DFT results

crystal, space group, theory, remark, result
Sc4P3, R-3m, DFT (r2SCAN), -, "volume of the unit cell (hexagonal axes, 21 atoms) 426.5 Å³"
Zr3SnN, Cmcm, DFT (r2SCAN), -, cell volume V 367.4 Å³; number of atoms in the cell 20
MgCd2Tl, Fm-3m, DFT (r2SCAN), -, cell volume V 387.4 Å³; number of atoms in the cell 16
Sn3SSe2, Cmcm, DFT-PBEsol, -, unit-cell volume 613.1 Å³; number of formula units Z 4
TaIrRhIn, I-4m2, HSE12s, -, unit cell volume 126.9 Å³; number of formula units Z 2
In2GaAsP2, Cc, DFT-PBEsol, -, unit cell volume (24 atoms) 583.4 Å³; volume per atom 24.31 Å³
Nb2Rh2In, I4/mmm, DFT (r2SCAN), -, unit cell volume (Z = 2) 168.3 Å³
LuTlTe2, I4/mcm, DFT (r2SCAN), -, unit cell volume 570.8 Å³; number of formula units Z 4
HfSiO4 (hafnium(IV) silicate), P2, DFT-PBEsol, -, volume of the conventional unit cell (18 atoms) 278.3 Å³
CoB2O4 (cobalt metaborate), I-4, DFT (r2SCAN), -, cell volume 116.6 Å³; number of formula units Z 2
SnGeTeSe, Cm, DFT (r2SCAN), -, unit cell volume 227.0 Å³; number of formula units Z 2
Co2ZnSi, Cmmm, DFT-PBEsol, doubtful: it relaxed to a cell whose proportions differ from the given one's by over 8%, conventional cell volume (8 atoms) 86.32 Å³